First-principles data

Sc3Co2Si3 (Cmcm)
functional: r2SCAN
Cp(300 K): 180.8 J/(mol K)
specific heat (300 K): 0.537 J g⁻¹ K⁻¹
molar electronic heat capacity Ce: 2.4 J/(mol K)

BaYSn (P4/nmm)
functional: r2SCAN
energy above the convex hull: 25 meV atom⁻¹
cohesive energy per atom: 3.88 eV atom⁻¹
density of states at the Fermi energy: 0.11 per eV per atom
Sommerfeld parameter γ from the bare DOS at EF: 0.81 mJ/(mol K²)
ρ: 5.06 g/cm³
ΔHf (incl. SOC): -0.746 eV atom⁻¹

amorphous Si39Te61
functional: r2SCAN+rVV10
remark: a learned potential made the glass
lattice vibrational entropy at 300 K: 4.70 k_B per atom
vibrational zero-point energy: 33.4 meV atom⁻¹

PdPt4S8 (R-3m)
functional: r2SCAN
energy above the convex hull: 89 meV atom⁻¹
cohesive energy per atom: 4.26 eV atom⁻¹
density of states at the Fermi energy: 0.13 per eV per atom
Sommerfeld parameter γ from the bare DOS at EF: 3.9 mJ/(mol K²)
ρ: 7.43 g/cm³
ΔHf (incl. SOC): -0.379 eV atom⁻¹